r²SCAN+rVV10 run on Hg2P2Se6 (P-1) finished: cell volume V (Z = 1) = 267.5 Å³
r2SCAN run on U4YbN5 (R-3m) finished: cell volume V (hexagonal axes) = 439.5 Å³, number of atoms in the cell = 30
PBEsol run on SnHfNO (R3m) finished: cell volume V (hexagonal axes) = 187.8 Å³, number of atoms in the cell = 12
PBE run on TaSbSe5 (I4mm) finished: cell volume V (14 atoms) = 663.9 Å³, volume per atom = 47.42 Å³
PBEsol run on W3Ta2V (P4/mmm) finished: cell volume V (Z = 1) = 94.63 Å³
PBE+U run on ZnGd2P3 (Pnma) finished: cell volume V = 502.3 Å³, number of atoms in the cell = 24
r2SCAN run on ZrTi3N4O2 (Cm) finished: cell volume V (20 atoms) = 231.5 Å³
r2SCAN run on Co2GeP (P2_1/c) finished: cell volume V (Z = 4) = 191.0 Å³
HSE06 run on Cr10WRe (P-1) finished: cell volume V (12 atoms) = 142.8 Å³
SevenNet-l3i5 (machine-learned potential) run on LaPdPb (P-62m) finished: cell volume V (9 atoms) = 229.0 Å³, volume per atom = 25.45 Å³
HSE12s run on Bi2Ca2Ba3O2 (P-4m2) finished: cell volume V (9 atoms) = 273.8 Å³
r²SCAN+rVV10 run on Be2SiTe4 (I-4) finished: cell volume V (Z = 2) = 362.9 Å³
optB88-vdW run on Li2ThGeSe4 (P2/m) finished: cell volume V = 189.6 Å³, number of formula units Z = 1
r2SCAN run on Cu3Sc2AlO6 (C2/m) finished: cell volume V = 281.5 Å³, number of formula units Z = 2
r²SCAN+rVV10 run on Rb2AuScCl6 (Fm-3m) finished: cell volume V (Z = 4) = 1092 Å³
PBEsol run on Ni3Co (P6_3/mmc) finished: cell volume V (8 atoms) = 83.28 Å³, volume per atom = 10.41 Å³
HSE06 run on chalcopyrite GaAgSe2 finished: cell volume V (16 atoms) = 401.2 Å³, volume per atom = 25.07 Å³
HSE06 run on Zn5Mg2S5Te2 (R3m) finished: cell volume V (hexagonal axes) = 976.1 Å³, number of formula units Z = 3, volume per atom = 23.24 Å³
GFN1-xTB (tight binding) run on AgCu7 (Fm-3m) finished: cell volume V (Z = 4) = 466.3 Å³, volume per atom = 14.57 Å³
r2SCAN run on TaSi6C3Ge4 (R3m) finished: cell volume V (hexagonal axes, 42 atoms) = 695.4 Å³
r2SCAN run on V2Cr2Mn (Cmcm) finished: cell volume V = 258.6 Å³, number of formula units Z = 4
PET-OMat-S+D3(BJ) (machine-learned potential) run on AlIn3As2Sb2 (Pmm2) finished: cell volume V (8 atoms) = 240.9 Å³, volume per atom = 30.11 Å³
MACE-MPA-0+D3(BJ) (machine-learned potential) run on TiZrPb2O6 (Pmm2) finished: cell volume V (10 atoms) = 140.3 Å³
PBEsol run on ordered Cd0.25Hg0.75Te (R3m) finished: cell volume V (hexagonal axes, 24 atoms) = 826.2 Å³